We ran DFT (r2SCAN) on B2NiW (Pnma) and found that its L* is 76, its a* value is 4, its CIELAB yellow-blue coordinate b* is 5 and its chroma in the CIE L*a*b* colour space is 6.
We ran DFT (r2SCAN) on ScHfGe2 (Amm2) and found that its L* is 75, its a* value is 1, its CIELAB yellow-blue coordinate b* is 5 and its chroma in the CIE L*a*b* colour space is 5.
We ran DFT (r2SCAN) on RaTl3 (P63/mmc) and found that its L* is 84, its a* value is -1, its CIELAB yellow-blue coordinate b* is 2 and its chroma in the CIE L*a*b* colour space is 2.
When EuTl2 (P63/mmc) is calculated with DFT (r2SCAN), the L* is 85, the a* value is -1, the CIELAB yellow-blue coordinate b* is 3 and the chroma in the CIE L*a*b* colour space is 3.
We ran r2SCAN+rVV10 on BaAg2ScSe4 (I222) and found that its L* is 51, its a* value is -3, its CIELAB yellow-blue coordinate b* is -14 and its chroma in the CIE L*a*b* colour space is 14.
When F6Na2Y (P-62m) is calculated with DFT (r2SCAN), the L* is 5, the a* value is 6, the CIELAB yellow-blue coordinate b* is -8 and the chroma in the CIE L*a*b* colour space is 10.
We ran DFT (r2SCAN) on B6LiNb2 (P6/mmm) and found that its L* is 78, its a* value is 2, its CIELAB yellow-blue coordinate b* is 3 and its chroma in the CIE L*a*b* colour space is 4.
We ran DFT (r2SCAN) on Ni2Si2Zr (I4/mmm) and found that its L* is 72, its a* value is 3, its CIELAB yellow-blue coordinate b* is 2 and its chroma in the CIE L*a*b* colour space is 4.
When ordered Ta1.5Nb1.5Ir (Pmm2) is calculated with DFT (r2SCAN), the L* is 84, the a* value is 0.00, the CIELAB yellow-blue coordinate b* is -1 and the chroma in the CIE L*a*b* colour space is 1.
We ran r2SCAN+rVV10 on Se8SnZr4 (R-3m) and found that its L* is 69, its a* value is -5, its CIELAB yellow-blue coordinate b* is 8 and its chroma in the CIE L*a*b* colour space is 9.
We ran DFT (r2SCAN) on Al8CoRh2 (Immm) and found that its L* is 74, its a* value is 1, its CIELAB yellow-blue coordinate b* is -3 and its chroma in the CIE L*a*b* colour space is 3.
We ran DFT (r2SCAN) on AuNiZn4 (C2/m) and found that its L* is 81, its a* value is 0.00, its CIELAB yellow-blue coordinate b* is -3 and its chroma in the CIE L*a*b* colour space is 3.
When BiP (C2/m) is calculated with r2SCAN+rVV10, the L* is 79, the a* value is 0.00, the CIELAB yellow-blue coordinate b* is 4 and the chroma in the CIE L*a*b* colour space is 4.
We ran DFT (r2SCAN) on GeNiZn (P4/nmm) and found that its L* is 74, its a* value is -4, its CIELAB yellow-blue coordinate b* is 5 and its chroma in the CIE L*a*b* colour space is 6.
When Ba4Ge5Zn3 (P-6m2) is calculated with DFT (r2SCAN), the L* is 69, the a* value is 5, the CIELAB yellow-blue coordinate b* is -1 and the chroma in the CIE L*a*b* colour space is 5.
We ran DFT (r2SCAN) on Ag3InY4 (R-3m) and found that its L* is 71, its a* value is 3, its CIELAB yellow-blue coordinate b* is 5 and its chroma in the CIE L*a*b* colour space is 6.